Simulation summary

beta-Si3N4 (P63/m), Ge on Si's site next to Mg on Si's site by r2SCAN (remark: Ge_Si–Mg_Si(-2) is lower with its parts further apart) → charge-state transition level (-1/-2) referenced to the VBM 1.00 eV